DFT results

According to r²SCAN+rVV10, SnBeCu2Te4 (space group I-4) (at 600 kelvin) has a frequency at 50% cumulative lattice thermal conductivity for 100 nm grains of 44 1/cm and a frequency at 90% cumulative lattice thermal conductivity for 100 nm grains of 81 1/cm.
At the r2SCAN meta-GGA level, GaCoSc4 (space group C2/c) shows an average volume per atom of 20.6 Å³/atom.
At the r2SCAN meta-GGA level, V2UNa3S6 (space group C2/m) shows a U atomic magnetic moment μ(U) of 1.76 μ_B and a V atomic magnetic moment μ(V) of 2.22 μ_B.
According to DFT (PBEsol), Ni3Mo (space group P63/mmc) has an average DOS within approximately ±0.2 eV of the Fermi level of 1.028 states/eV per atom, a Voigt–Reuss–Hill shear modulus of 102.3 GPa, a polycrystalline Young's modulus (Hill) of 270.8 GPa, a stiffness matrix element C11 of 413.7 GPa, a stiffness matrix element C12 of 211.2 GPa and a stiffness matrix element C13 of 147.8 GPa.
At the PBEsol+DMFT at 600 K, paramagnetic level, Nb5BaK4O15 (space group C2/m) shows a DMFT mass enhancement of 1.09, a Sommerfeld coefficient γ per formula unit from DMFT of 13.3 mJ/(mol K²), a DMFT instantaneous local magnetic moment of 1.386 μ_B, a DMFT persistent local moment of 0.08 μ_B and a PM-state E_gap (DMFT) of 0.0 eV.
At the HSE06 + spin-orbit coupling level, holes in ZrPtSi (space group Pnma) shows a 900 K Seebeck coefficient when doped to 1e+18 carriers per cubic centimeter of -20 uV/K, a 900 K Seebeck coefficient when doped to 1e+19 carriers per cubic centimeter of -19 uV/K, a 900 K Seebeck coefficient when doped to 1e+20 carriers per cubic centimeter of -8 uV/K and a 900 K Seebeck coefficient when doped to 1e+21 carriers per cubic centimeter of 60 uV/K.
According to r²SCAN+rVV10, 34.2Bi2O3·65.8PbO glass (remark: a learned potential made the glass) has a density of 8.158 g cm⁻³, a Young modulus of 30.8 GPa, a mean cation coordination number of 4.23, an average bond length of 2.269 angstrom and a ΔE_form of -1.21 eV per atom.
At the GAM level, ZnHg3SeTe3 (space group Pmm2) (+2.4% equibiaxial strain in (001), other strain components zero) (remark: without LO-TO splitting) shows a maximum zone-center phonon frequency (no LO-TO splitting) of 133 1/cm.
At the r2SCAN meta-GGA level, ZrTiW4 (space group F-43m) (remark: metallic, and in good metals electrons carry most of the heat) shows an electronic thermal conductivity LσT at 300 K (Wiedemann–Franz) of 63 W/mK, a Pugh's ratio B/G of 2.39, a longitudinal acoustic velocity of 5.07 km/s, a shear-wave speed c_s of 2.63 km/s, an average sound velocity of 2.94 km/s, a θ_Debye of 335 K and a minimum lattice contribution to the thermal conductivity of 0.84 W/mK.
According to r²SCAN+U, NiTi2O10P2 (space group P21/c) has a hull distance of 0.0 meV/atom and a density of 3.63 g cm⁻³.
At the r²SCAN+rVV10 level, Sr6SeS5 (space group C2/m) (at 300 K) shows a frequency at 50% cumulative lattice thermal conductivity for 100 nm grains of 74 1/cm and a frequency at 90% cumulative lattice thermal conductivity for 100 nm grains of 135 1/cm.
At the r²SCAN+rVV10 level, UCe2Se5 (space group Pnma) shows a conduction-band effective mass of 1.30 m0.
At the HSE06 hybrid DFT level, SrCs2Br3Cl (space group Immm) shows a theoretical E_g (direct) of 5.64 eV and a theoretical band gap with SOC of 5.49 eV.
At the r²SCAN+rVV10 level, SnHfYN3 (space group P3m1) shows a formation energy per atom of -1.26 eV per atom.
According to r2SCAN meta-GGA, Zn3PuAs3 (space group R-3) has a splitting between the top valence band and the next same-spin band of 0.49 eV.
According to PET-OMat-S (machine-learned potential), the (10-10) surface of Ga3Rh2RuSc3 (space group P-62m) (18.9 Å thick layer) has a surface energy per unit area of 1.49 J m⁻².
According to HSE06 hybrid DFT, PdNiCeP2 (space group P4/nmm) has a magnitude of the largest Ce magnetic moment within atomic spheres of 0.96 μ_B and a magnitude of the largest Ni magnetic moment within atomic spheres of 0.14 μ_B.
At the r2SCAN meta-GGA level, Zn3HgS4 (space group Pmn21) shows a Kurtz–Perry effective second-harmonic generation coefficient d_KP of 11.0 pm/V, a maximum SHG coefficient d for parallel pump and harmonic polarizations of 21.8 pm/V and a Miller coefficient of 0.087 pm/V.
According to r2SCAN meta-GGA, Au4PtMn2 (space group C2/m) has a theoretical energy band gap of 0.00 eV.
At the r2SCAN meta-GGA level, Ag2CdGeS4 (space group I-42m) shows a phonon frequency ω of the mode with the highest Raman intensity of 349 1/cm, an integrated intensity of the strongest Raman line as a percentage of the total of 50, a Raman scattering efficiency of the most intense mode of 6200 ×10⁻⁹ per cm per sr, a sum of the scattering efficiencies of all Raman lines of 12000 ×10⁻⁹ per cm per sr and a mean optical dielectric constant of 6.54.
At the r2SCAN meta-GGA level, 3R-lithium titanium disulfide (space group R-3m) shows a max. atomic-sphere spin moment m_s of 0.76 μ_B.
At the r²SCAN+U level, MoNi2O6 (space group P6322) shows an average volume per atom of 12.7 Å³/atom.
According to r²SCAN + spin-orbit coupling, holes in PbSb2Te4 (space group R-3m) (remark: The undoped crystal's own electrons and holes change the coefficient by 10 μV/K or more up to 10¹⁸ per cm³ at 300 K, up to 10¹⁹ at 600 K and up to 10²⁰ at 900 K, and the second set's often at heavier doping and lower temperature too. Those values hang on the gap, and on giving electrons and holes the same relaxation time. r2SCAN usually makes a gap too narrow. HSE06 gives these bands a gap of 0.12 eV) has a 600 K Seebeck coefficient when doped to 1e+18 carriers per cubic centimeter of 35 uV/K, a 600 K Seebeck coefficient when doped to 1e+19 carriers per cubic centimeter of 202 uV/K, a 600 K Seebeck coefficient when doped to 1e+20 carriers per cubic centimeter of 179 uV/K and a 600 K Seebeck coefficient when doped to 1e+21 carriers per cubic centimeter of 66 uV/K.
At the r2SCAN meta-GGA level, In4AgPtSr2 (space group Amm2) shows a Sr-4d N(E_F) per eV per Sr atom of 0.35, a Pt-5d N(E_F) per eV per Pt atom of 0.18, an Ag-4d N(E_F) per eV per Ag atom of 0.043, an In-5s N(E_F) per eV per In atom of 0.068 and an In-5p N(E_F) per eV per In atom of 0.40.
According to r2SCAN meta-GGA, orthorhombic barium digermanide has a magnetic moment of 0.00 μ_B/atom.
According to r2SCAN meta-GGA, Hf2Cu (space group C2/m) has an average Bader volume per Hf atom of 18.7 Å^3 and an average Bader volume per Cu atom of 18.9 Å^3.
According to r²SCAN+U, perovskite calcium manganite (space group Pnma) has an elastic tensor component C11 of 317 GPa, an elastic tensor component C12 of 111 GPa, an elastic tensor component C13 of 135 GPa, an elastic tensor component C22 of 358 GPa, an elastic tensor component C23 of 125 GPa and an elastic tensor component C33 of 331 GPa.
According to WC, Cu2SiO4 (space group I-42d) ((001) biaxial strain, ε = +0.8%) has a magnetic moment of 0.11 μ_B/atom.
According to r2SCAN meta-GGA, Al3Cu2Zr2 (space group Cmcm) has a theoretical energy band gap of 0.00 eV.
At the r2SCAN meta-GGA level, AlPdY2 (space group P4/mmm) shows a CIE L* of 78, a color coordinate a* of 0.00, a b* coordinate in CIELAB colour space of 8 and a CIE 1976 a,b chroma of 8.
According to r2SCAN meta-GGA, AlZn8 (space group I4/mmm) has a N(E_F) of 0.28 per eV per atom.
At the SevenNet-l3i5 (machine-learned potential) level, YSc2GaO (space group P4/mmm) shows a Voigt–Reuss–Hill shear modulus of 41.65 GPa, a polycrystalline Young's modulus (Hill) of 112.0 GPa, a stiffness matrix element C11 of 175.6 GPa, a stiffness matrix element C12 of 110.6 GPa, a stiffness matrix element C13 of 85.16 GPa and a stiffness matrix element C33 of 172.1 GPa.